{"formula": "tetragonal Ba2Sc2O5", "sg": "P4/mmm", "case": "electrons", "xc": "HSE06 with spin–orbit coupling", "Seebeck coefficient at 300 K (doping 1e+18 per cm³) [μV/K]": -454, "Seebeck coefficient at 300 K (doping 1e+19 per cm³) [μV/K]": -260, "Seebeck coefficient at 300 K (doping 1e+20 per cm³) [μV/K]": -97, "Seebeck coefficient at 300 K (doping 1e+21 per cm³) [μV/K]": -23}